Calculated properties

Formula	Space group	Functional	Small-sphere absorption in water over the 400–700 nm range [μm²/μm³]	Small-sphere absorption in water over the 700–1350 nm range [μm²/μm³]
ScMgNb	P4/nmm	r2SCAN	15	4.4